Computed values

* rubidium indium diphosphate (RbInP2O7) (space group P2_1/c): r²SCAN vibrational entropy (50 K) 25 J/(mol K), vibrational entropy (100 K) 72 J/(mol K), vibrational entropy (200 K) 154 J/(mol K), vibrational entropy (298 K) 220 J/(mol K), vibrational entropy (600 K) 370 J/(mol K), vibrational entropy (1000 K) 497 J/(mol K)